Calculated properties

We ran r2SCAN+rVV10 with HSE06 band edges on a substitutional Br impurity at the Se site (BrSe) in Mg2P2Se6 (R-3, #148) and found that its zero-phonon line for hole capture in charge state -1 is 1.59 eV, its structural relaxation energy after a defect of charge -1 captures a hole is 0.50 eV, its mean phonon energy Eph for capture of a hole by the -1 charge state is 22 meV, its HR factor S, lower limit (h⁺ capture, charge state -1) is 22.9, its classical nonradiative hole-trapping barrier (defect charge -1 before capture) is 0.59 eV and its luminescence peak if a centre of charge -1 captures a hole radiatively is 1.09 eV.
When a substitutional N impurity at the O site (NO) in As2BaO8Zn2 (P2_1/c, #14) (4e Wyckoff site, (x, y, z) = (0.24, 0.08, 0.82)) is calculated with r2SCAN with HSE06 band edges, the zero-phonon line for hole capture in charge state -1 is 2.81 eV, the structural relaxation energy after a defect of charge -1 captures a hole is 1.11 eV, the mean phonon energy Eph for capture of a hole by the -1 charge state is 58 meV, the HR factor S, lower limit (h⁺ capture, charge state -1) is 19.2, the classical nonradiative hole-trapping barrier (defect charge -1 before capture) is 0.65 eV and the luminescence peak if a centre of charge -1 captures a hole radiatively is 1.70 eV.
We ran r2SCAN with HSE06 band edges on Mg on Sm's site in SmBO3 (P-1) (site 2i at 0.06 0.35 0.27) (remark: further charges may be stable) and found that its zero-phonon line (ZPL) for electron capture at q = 0 is 5.36 eV, its E_rel (e⁻ capture at q = 0) is 1.36 eV, its mean phonon energy ħω for electron capture at q = 0 is 81 meV, its lower bound on the HR factor for electron capture at charge 0 is 16.8, its classical barrier for nonradiative electron capture in the 0 charge state is 2.93 eV and its photoluminescence peak energy for radiative recombination of a conduction-band electron with the defect in charge state 0 is 3.99 eV.
We ran r2SCAN with HSE06 band edges on Mg on the Al site (MgAl) in olivine-type magnesium thioaluminate (site 4a: 0 0 0) (remark: further charges may be stable) and found that its zero-phonon line (ZPL) for electron capture at q = 0 is 3.29 eV, its E_rel (e⁻ capture at q = 0) is 0.63 eV, its mean phonon energy ħω for electron capture at q = 0 is 37 meV, its lower bound on the HR factor for electron capture at charge 0 is 17.2, its classical barrier for nonradiative electron capture in the 0 charge state is 2.83 eV and its photoluminescence peak energy for radiative recombination of a conduction-band electron with the defect in charge state 0 is 2.66 eV.
When Tm on Pr's site in PrBO3 (Pnma) is calculated with r2SCAN with HSE06 band edges, the zero-phonon line (ZPL) for electron capture at q = +1 is 5.50 eV, the E_rel (e⁻ capture at q = +1) is 1.19 eV, the mean phonon energy ħω for electron capture at q = +1 is 74 meV, the classical barrier for nonradiative electron capture in the +1 charge state is 3.88 eV, the photoluminescence peak energy for radiative recombination of a conduction-band electron with the defect in charge state +1 is 4.30 eV and the PL FWHM (300 K, electron capture, initial charge +1) is 0.74 eV.
When a missing Se atom (VSe) in CaMgSe2 (R-3m, #166) is calculated with r2SCAN with HSE06 band edges (remark: further charges may be stable), the zero-phonon line for hole capture in charge state +1 is 1.69 eV, the structural relaxation energy after a defect of charge +1 captures a hole is 0.75 eV, the mean phonon energy Eph for capture of a hole by the +1 charge state is 26 meV, the HR factor S, lower limit (h⁺ capture, charge state +1) is 29.0, the classical nonradiative hole-trapping barrier (defect charge +1 before capture) is 0.30 eV and the luminescence peak if a centre of charge +1 captures a hole radiatively is 0.95 eV.
We ran r2SCAN+rVV10 with HSE06 band edges on a missing S atom (VS) in Cd4S3Se (Pmn2_1, #31) (at (0.25, 0.33, 0.11) on the 4b Wyckoff position) (remark: further charges may be stable) and found that its zero-phonon line for hole capture in charge state +1 is 1.45 eV, its mean phonon energy Eph for capture of a hole by the +1 charge state is 10 meV, its HR factor S, lower limit (h⁺ capture, charge state +1) is 119.5 and its classical nonradiative hole-trapping barrier (defect charge +1 before capture) is 0.01 eV.
When a missing S atom (VS) in Cd2SSe (P-4m2, #115) is calculated with r2SCAN+rVV10 with HSE06 band edges, the zero-phonon line (ZPL) for electron capture at q = +1 is 1.14 eV, the mean phonon energy ħω for electron capture at q = +1 is 10 meV and the classical barrier for nonradiative electron capture in the +1 charge state is 0.01 eV.
We ran r2SCAN with HSE06 band edges on V vacancy in Zn2VN3 (Cmc21) and found that its zero-phonon line for hole capture in charge state +2 is 1.39 eV, its structural relaxation energy after a defect of charge +2 captures a hole is 0.61 eV, its mean phonon energy Eph for capture of a hole by the +2 charge state is 83 meV, its HR factor S, lower limit (h⁺ capture, charge state +2) is 7.3, its classical nonradiative hole-trapping barrier (defect charge +2 before capture) is 0.25 eV and its luminescence peak if a centre of charge +2 captures a hole radiatively is 0.78 eV.
We ran r2SCAN with HSE06 band edges on a missing Se atom (VSe) in Ag2ErSe4Tb (Cmm2, #35) (4e Wyckoff site, (x, y, z) = (0, 0.3, 0.28)) (remark: further charges may be stable) and found that its zero-phonon line for hole capture in charge state +1 is 1.04 eV, its structural relaxation energy after a defect of charge +1 captures a hole is 0.65 eV, its mean phonon energy Eph for capture of a hole by the +1 charge state is 11 meV, its HR factor S, lower limit (h⁺ capture, charge state +1) is 61.2 and its classical nonradiative hole-trapping barrier (defect charge +1 before capture) is 0.06 eV.
When a missing Ag atom (VAg) in Ag2O9Ti4 (C2/m, #12) (atomic position 4i: 0.02, 0, 0.38) is calculated with r2SCAN with HSE06 band edges (remark: further charges may be stable), the zero-phonon line (ZPL) for electron capture at q = 0 is 2.42 eV, the E_rel (e⁻ capture at q = 0) is 0.65 eV, the mean phonon energy ħω for electron capture at q = 0 is 64 meV, the classical barrier for nonradiative electron capture in the 0 charge state is 1.20 eV, the photoluminescence peak energy for radiative recombination of a conduction-band electron with the defect in charge state 0 is 1.77 eV and the PL FWHM (300 K, electron capture, initial charge 0) is 0.52 eV.
When a substitutional Mg impurity at the Al site (MgAl) in Al3GaO6 (R-3, #148) (6c site (0, 0, 0.43)) is calculated with r2SCAN with HSE06 band edges (remark: further charges may be stable), the zero-phonon line (ZPL) for electron capture at q = 0 is 5.36 eV, the E_rel (e⁻ capture at q = 0) is 1.41 eV, the mean phonon energy ħω for electron capture at q = 0 is 69 meV, the lower bound on the HR factor for electron capture at charge 0 is 20.4, the classical barrier for nonradiative electron capture in the 0 charge state is 2.77 eV and the photoluminescence peak energy for radiative recombination of a conduction-band electron with the defect in charge state 0 is 3.95 eV.
When a substitutional Tl impurity at the Pb site (TlPb) in tetragonal lead monoxide is calculated with DD-RSH-CAM (remark: further charges may be stable), the zero-phonon line (ZPL) for electron capture at q = 0 is 1.71 eV, the E_rel (e⁻ capture at q = 0) is 0.66 eV, the mean phonon energy ħω for electron capture at q = 0 is 42 meV, the lower bound on the HR factor for electron capture at charge 0 is 15.7, the classical barrier for nonradiative electron capture in the 0 charge state is 0.41 eV and the photoluminescence peak energy for radiative recombination of a conduction-band electron with the defect in charge state 0 is 1.04 eV.
We ran r2SCAN+rVV10 with HSE06 band edges on a substitutional Sb impurity at the Sn site (SbSn) in ilmenite-type O3SnTi (remark: further charges may be stable) and found that its zero-phonon line for hole capture in charge state 0 is 1.36 eV, its structural relaxation energy after a defect of charge 0 captures a hole is 0.67 eV, its mean phonon energy Eph for capture of a hole by the 0 charge state is 68 meV, its HR factor S, lower limit (h⁺ capture, charge state 0) is 10.0, its classical nonradiative hole-trapping barrier (defect charge 0 before capture) is 0.17 eV and its luminescence peak if a centre of charge 0 captures a hole radiatively is 0.69 eV.
We ran r2SCAN with HSE06 band edges on a Se interstitial (Se_i) in zincblende beryllium selenide (F-43m, #216) and found that its zero-phonon line (ZPL) for electron capture at q = +1 is 2.92 eV, its E_rel (e⁻ capture at q = +1) is 0.27 eV, its mean phonon energy ħω for electron capture at q = +1 is 55 meV, its lower bound on the HR factor for electron capture at charge +1 is 4.9, its classical barrier for nonradiative electron capture in the +1 charge state is 6.39 eV and its photoluminescence peak energy for radiative recombination of a conduction-band electron with the defect in charge state +1 is 2.64 eV.
When a substitutional Zr impurity at the La site (Zr_La) in tetragonal lanthanum vanadate is calculated with r2SCAN with HSE06 band edges (remark: further charges may be stable), the zero-phonon line for hole capture in charge state 0 is 3.71 eV, the structural relaxation energy after a defect of charge 0 captures a hole is 1.18 eV, the mean phonon energy Eph for capture of a hole by the 0 charge state is 75 meV, the HR factor S, lower limit (h⁺ capture, charge state 0) is 15.7, the classical nonradiative hole-trapping barrier (defect charge 0 before capture) is 1.36 eV and the luminescence peak if a centre of charge 0 captures a hole radiatively is 2.53 eV.
When a missing Zr atom (VZr) in cubic zirconium oxysulfide is calculated with r2SCAN with HSE06 band edges, the zero-phonon line (ZPL) for electron capture at q = -3 is 1.81 eV, the E_rel (e⁻ capture at q = -3) is 0.59 eV, the mean phonon energy ħω for electron capture at q = -3 is 39 meV, the lower bound on the HR factor for electron capture at charge -3 is 15.1, the classical barrier for nonradiative electron capture in the -3 charge state is 0.63 eV and the photoluminescence peak energy for radiative recombination of a conduction-band electron with the defect in charge state -3 is 1.22 eV.
We ran r2SCAN with HSE06 band edges on a missing O atom (VO) in La3NbO7 (Cmcm, #63) (site multiplicity 16, Wyckoff letter h, frac. coords 0.12 0.31 0.53) (remark: further charges may be stable; The perfect crystal gains by a distortion that a defect or a carrier set off in another calculation, so it is probably unstable at 0 K, and these numbers are for the undistorted form) and found that its zero-phonon line for hole capture in charge state +1 is 3.63 eV, its structural relaxation energy after a defect of charge +1 captures a hole is 0.71 eV, its mean phonon energy Eph for capture of a hole by the +1 charge state is 79 meV, its HR factor S, lower limit (h⁺ capture, charge state +1) is 8.9, its classical nonradiative hole-trapping barrier (defect charge +1 before capture) is 3.04 eV and its luminescence peak if a centre of charge +1 captures a hole radiatively is 2.93 eV.
We ran r2SCAN with HSE06 band edges on a substitutional Te impurity at the Sb site (TeSb) in CuPdS3Sb (P2_12_12_1, #19) and found that its zero-phonon line for hole capture in charge state 0 is 0.89 eV, its structural relaxation energy after a defect of charge 0 captures a hole is 0.26 eV, its mean phonon energy Eph for capture of a hole by the 0 charge state is 16 meV, its HR factor S, lower limit (h⁺ capture, charge state 0) is 16.4, its classical nonradiative hole-trapping barrier (defect charge 0 before capture) is 0.38 eV and its luminescence peak if a centre of charge 0 captures a hole radiatively is 0.63 eV.
We ran r2SCAN+rVV10 with HSE06 band edges on Te on the Zn site (TeZn) in Cd3Te4Zn (I-42m, #121) (remark: further charges may be stable) and found that its zero-phonon line (ZPL) for electron capture at q = +1 is 1.22 eV, its E_rel (e⁻ capture at q = +1) is 0.39 eV, its mean phonon energy ħω for electron capture at q = +1 is 14 meV, its lower bound on the HR factor for electron capture at charge +1 is 27.5, its classical barrier for nonradiative electron capture in the +1 charge state is 0.44 eV and its photoluminescence peak energy for radiative recombination of a conduction-band electron with the defect in charge state +1 is 0.83 eV.
When Sn on Bi's site in Bi4Se3S3 (Pmc21) (site 2a at 0 0.09 0) is calculated with r2SCAN+rVV10 with HSE06 band edges (remark: further charges may be stable), the zero-phonon line (ZPL) for electron capture at q = 0 is 1.01 eV, the E_rel (e⁻ capture at q = 0) is 0.29 eV, the mean phonon energy ħω for electron capture at q = 0 is 24 meV, the lower bound on the HR factor for electron capture at charge 0 is 11.9, the classical barrier for nonradiative electron capture in the 0 charge state is 0.45 eV and the photoluminescence peak energy for radiative recombination of a conduction-band electron with the defect in charge state 0 is 0.72 eV.
When a missing Ir atom (VIr) in IrO9P3 (P-1, #2) (site 1a: 0 0 0) is calculated with r2SCAN with HSE06 band edges (remark: further charges may be stable), the zero-phonon line (ZPL) for electron capture at q = -2 is 1.59 eV, the E_rel (e⁻ capture at q = -2) is 0.70 eV, the mean phonon energy ħω for electron capture at q = -2 is 115 meV, the lower bound on the HR factor for electron capture at charge -2 is 6.1, the classical barrier for nonradiative electron capture in the -2 charge state is 0.29 eV and the photoluminescence peak energy for radiative recombination of a conduction-band electron with the defect in charge state -2 is 0.89 eV.
We ran r2SCAN with HSE06 band edges on Ga on the Cu site (GaCu) in BeCuGaSe3 (Cm, #8) (remark: further charges may be stable) and found that its zero-phonon line for hole capture in charge state +1 is 0.98 eV, its structural relaxation energy after a defect of charge +1 captures a hole is 0.43 eV, its mean phonon energy Eph for capture of a hole by the +1 charge state is 31 meV, its HR factor S, lower limit (h⁺ capture, charge state +1) is 13.9, its classical nonradiative hole-trapping barrier (defect charge +1 before capture) is 0.18 eV and its luminescence peak if a centre of charge +1 captures a hole radiatively is 0.56 eV.
When a missing Hg atom (VHg) in Cd2HgS2Se (Cmc2_1, #36) is calculated with r2SCAN+rVV10 with HSE06 band edges (remark: further charges may be stable), the zero-phonon line (ZPL) for electron capture at q = -1 is 0.63 eV, the E_rel (e⁻ capture at q = -1) is 0.56 eV, the mean phonon energy ħω for electron capture at q = -1 is 15 meV, the lower bound on the HR factor for electron capture at charge -1 is 38.0 and the classical barrier for nonradiative electron capture in the -1 charge state is 0.00 eV.